First-principles data

Th2PaAuAs2 in P-3m1, trigonal was studied in r2SCAN+rVV10, where its unit cell volume (6 atoms) equals 158.3 Å³. Within r²SCAN, TiPd5In4 in Cmmm, orthorhombic is found to have a unit cell volume (Z = 2) of 342.2 Å³. Within r2SCAN+D4, zinc-blende GaP in F-43m is found to have a unit cell volume (Z = 4) of 159.9 Å³. Within PET-MAD-S 1.6 (machine-learned potential), LiTaF6 in Fm-3m, cubic is found to have a unit cell volume (Z = 4) of 476.7 Å³. Ni3Pd3InSn in Pm, monoclinic was studied in MACE-MPA-0 (machine-learned potential), where its unit cell volume equals 118.7 Å³, its number of formula units Z equals 1 and its volume per atom equals 14.84 Å³. Ta2P3 in P-6m2 was studied in r²SCAN, where its unit cell volume (Z = 1) equals 84.60 Å³. Within r2SCAN+U, Na2PbCoO4 in I-4, tetragonal is found to have a unit cell volume (16 atoms) of 229.8 Å³ and a volume per atom of 14.36 Å³. HgTe in P3_221, trigonal was studied in rev-vdW-DF2, where its unit cell volume equals 187.5 Å³ and its number of atoms in the cell equals 6.